Calculated properties

Q: What does r²SCAN give for titania(B) (evaluated at temperature T = 600 K)?
A: The upper cut-off frequency enclosing 50% of the integrated spectral thermal conductivity κ(ω) is 82 cm⁻¹ and the upper cut-off frequency enclosing 90% of the integrated spectral thermal conductivity κ(ω) is 361 cm⁻¹.

Task: estimate the r2SCAN+rVV10 result for BaGaAlS4 (P4/nbm) (at 600 K).
Answer: upper cut-off frequency enclosing 50% of the integrated spectral thermal conductivity κ(ω) 54 cm⁻¹ and upper cut-off frequency enclosing 90% of the integrated spectral thermal conductivity κ(ω) 201 cm⁻¹